Simulation summary

triclinic C$_{24}$H$_{22}$ClNO$_{3}$ (#1) by r2SCAN+rVV10 => avg. Bader charge (C) 0.14 e, avg. Bader charge (H) 0.07 e, avg. Bader charge (O) -1.19 e, avg. Bader charge (N) -1.10 e, avg. Bader charge (Cl) -0.26 e
monoclinic SnAsTe$_{3}$ (#11) by r2SCAN+rVV10 => C11 33.9 GPa, C12 17.8 GPa, C13 19.7 GPa, C22 70.9 GPa, C23 19.7 GPa, C33 58.7 GPa
tetragonal intermetallic YCuAu$_{2}$ (#123) by DFT-HSE06 => K$_{0}$ 92 GPa
Sr2Re2O9 (P4/nmm), (211) surface by DFT-PBEsol (remark: perhaps lowered by a distortion) => γ$_{surf}$ 0.40 J/m²
Ni3PtSi4 (Pm) by DFT-r2SCAN => Re(ε) at 633 nm 7.4, ε$_{2}$ at 633 nm 19
Mn2C (Pnnm) by DFT-r2SCAN => modulus of rigidity (G) 81 GPa
perovskite-type Mn$_{4}$C, +2.4% [001] uniaxial strain by PBEsol+DMFT => largest long-lived d-shell local moment in the paramagnetic state 2.791 Bohr magnetons, largest equal-time local magnetic moment of any d shell 3.260 Bohr magnetons
cubic beryllium cobalt oxide BeCo$_{2}$O$_{4}$ (#227), temperature: 300 by DFT-HSE06 => lattice thermal conductivity along the c axis at 300 K (BTE, HSE06) 75.62 W/(m K)
rhombohedral gallium aluminum antimonide GaAlSb$_{2}$ (#160), 121Sb Mössbauer spectroscopy by r2SCAN+rVV10 => site-averaged isomer shift δ$_{IS}$ (rel. to InSb) 1.10 mm/s
RbCuC2 (P42/mmc) by DFT-HSE06 => calculated largest energy gap near the Fermi level 3.128 eV, calculated HOMO-LUMO energy gap ΔE$_{HL}$ 3.128 eV
monoclinic calcium magnesium yttrium oxide CaMgY$_{2}$O$_{8}$ (#8) by SG4 => calculated electronic band gap 0.00 eV
tetragonal intermetallic TiIr$_{4}$Zn$_{2}$Ga (#123) by DFT-r2SCAN => free-carrier plasma energy without interband screening 4.84 eV, lowest of the three principal unscreened plasma energies 4.77 eV, energy of the lowest-lying plasmon 20.02 eV, total solar absorptance of an opaque surface 48 %, daylight transmission at 10 nm thickness 21 %, hyperbolic bandwidth 0.00 eV
trigonal cesium sodium beryllium hydride Cs$_{3}$NaBe$_{2}$H$_{8}$ (#164) by DFT-r2SCAN => electron density-of-states effective mass 1.2 m₀, N$_{c}$ at 300 K 3.3e+19 cm^-3, energy offset of the second conduction band from the first 0.53 eV, effective mass (holes) 2.0 m₀, m$_{dh}$* 3.1 m₀, effective density of states for holes at T = 300 K 1.4e+20 cm^-3
HfFeSi (P4/nmm) by GAM (remark: doubtful: it relaxed to a cell whose proportions differ from the given one's by over 8%) => elastic constant C$_{33}$ 363.3 GPa, elastic constant C$_{44}$ 129.2 GPa, ν$_{VRH}$ 0.241, aggregate compressional wave velocity V$_{P}$ 6.070 km/s, transverse wave speed c$_{T}$ in a polycrystalline solid 3.545 km/s, Debye temperature (elastic) 483.1 K
tetragonal intermetallic VCo$_{4}$Al$_{5}$ (#123), neutral cobalt vacancy (Vac$_\text{Co}$) (site 2 of 2), 40-atom simulation cell by DFT-PBEsol => average DOS within approximately ±0.4 eV of the Fermi level 0.523 states/eV per atom
cubic cadmium manganese chromium selenide CdMnCr$_{4}$Se$_{8}$ (#216) by DFT-HSE06 => calculated electronic band gap 1.15 eV
H8TiN2F6 (P-3m1) by rev-vdW-DF2 => absorption edge at α = 10 μm⁻¹ 4.951 eV, reflectance at 589 nm 6.219 %, real part of the complex refractive index at 589 nm 1.665, optical constant k at λ = 589 nm 0.000, real part of the complex refractive index at 193 nm 1.270, optical constant k at λ = 193 nm 0.392
tetragonal lanthanum rhodium gold arsenide La$_{2}$Rh$_{3}$AuAs$_{4}$ (#115) by DFT-r2SCAN => N(E$_{F}$) 0.48 per eV per atom
monoclinic BaPt(SO$_{4}$)$_{2}$ (#12), conduction-band electrons by HSE06+SOC => Seebeck coefficient at 900 K and a carrier concentration of 1e+18 cm⁻³ -775 μV/K, Seebeck coefficient at 900 K and a carrier concentration of 1e+19 cm⁻³ -577 μV/K, Seebeck coefficient at 900 K and a carrier concentration of 1e+20 cm⁻³ -378 μV/K, Seebeck coefficient at 900 K and a carrier concentration of 1e+21 cm⁻³ -172 μV/K
K3Na(SeO3)2 (P-3m1) by DFT-r2SCAN => NN Se–O separation 1.69 Å, NN Na–O separation 2.40 Å, NN K–O separation 2.73 Å
4H-silicon carbide, complex formed by sulfur at the carbon position and the carbon vacancy (SC–VC) by DFT-r2SCAN => triple donor level (3+/2+) above E$_{v}$ 0.24 eV, double donor level (2+/+) above E$_{v}$ 1.06 eV, donor level (+/0) above E$_{v}$ 1.30 eV
monoclinic Cd$_{2}$LuSbO$_{6}$ (#12) by DFT-HSE06 => calculated electronic band gap 3.18 eV
zinc blende beryllium sulfide, r2SCAN-optimized structure by B3LYP => calculated electronic band gap 4.73 eV [observed: band gap = 5.5 eV]
hexagonal lanthanum gold germanide LaAuGe (#187), (11-20) surface plane, 11.0 Å thick layer by DFT-r2SCAN => nearest-neighbor distance averaged over all atoms 2.757 Å, slab thickness between the outermost nuclei 9.299 Å, minimum atomic pair distance r$_{min}$ 2.529 Å
orthorhombic BaY$_{2}$GeN$_{4}$ (#63), temperature: 300 K by DFT-r2SCAN => percentage ratio of third-order to harmonic forces under classical thermal sampling 15, four-phonon percentage of the total scattering rate of heat-carrying phonons 6, wave-like tunneling share of κ$_{L}$ in percent 4
Ti3Rh5 (Pbam) by DFT-r2SCAN (remark: without LO-TO splitting) => highest Γ-point phonon frequency 275 cm^-1
rhombohedral neodymium sulfide iodide (#166) by r2SCAN+rVV10 => energy separation ΔE to the next valence band 0.52 eV
monoclinic strontium scandium chromium oxide Sr$_{2}$ScCrO$_{6}$ (#12) by r2SCAN+U => Sc 3d electron count per atom (filled states) 1.3, centroid of the occupied Sc 3d PDOS (E$_{VBM}$ = 0) -3.12 eV, Cr 3d electron count per atom (filled states) 3.9, centroid of the occupied Cr 3d PDOS (E$_{VBM}$ = 0) -4.06 eV, O 2p electron count per atom (filled states) 5.0, centroid of the occupied O 2p PDOS (E$_{VBM}$ = 0) -2.57 eV
C2H3N5O2 (P212121) by TASK (remark: doubtful) => direction-averaged hole mass m$_{h}$ (harmonic mean) 5.979 m₀
BaCo2(AsO4)2 (R-3) by r2SCAN+U => C11 176 GPa, C12 71.7 GPa, C13 39.3 GPa, C33 57.8 GPa, C44 40.7 GPa, C14 -6.6 GPa
KPrSiS4 (P21), at 300 K by r2SCAN+rVV10 => percentage ratio of third-order to harmonic forces under classical thermal sampling 18, four-phonon percentage of the total scattering rate of heat-carrying phonons 8, wave-like tunneling share of κ$_{L}$ in percent 13
cubic barium fluoride (#225) by DFT-r2SCAN => average linear TEC at T = 1000 K 19.2 ×10⁻⁶ K⁻¹